DFT results

We ran LDA+U on CoCsO2 (#129) (remark: not the ground state; doubtful: it relaxed to a cell whose proportions differ from the given one's by over 8%) and found that its magnetic moment per atom is 1.0 μB/atom. We ran DFT (r2SCAN) on AcK3O9Pu2 (#156) and found that its magnetic moment per atom is 0.1 μB/atom. When Co5Fe2 (#166) is calculated with DFT (r2SCAN), the magnetic moment per atom is 2.2 μB/atom. We ran DFT (r2SCAN) on F5Na2Zn (#71) and found that its magnetic moment per atom is 0.1 μB/atom. When the (11-20) surface of AgCrTe2 (R-3m) (5.9 Å film) is calculated with DFT (r2SCAN), the magnetic moment per atom is 0.8 μB/atom. We ran DFT (r2SCAN) on Al2Sc2Zn15 (#166) and found that its magnetic moment per atom is 0.0 μB/atom. When Te4Ti5 (#87) is calculated with DFT (r2SCAN), the magnetic moment per atom is 0.0 μB/atom. We ran r2SCANh on Cl6CrRbV (#163) (+1.5% biaxial strain parallel to (0001)) and found that its magnetic moment per atom is 0.7 μB/atom.